{"formula": "Al2O3", "sg": "Pna21, no. 33", "case": "300 K", "xc": "r²SCAN", "median phonon mean free path for heat conduction [nm]": 34, "v_median of heat-carrying phonons [km s⁻¹]": 5.1, "median phonon lifetime (heat-carrying modes) [ps]": 5.6}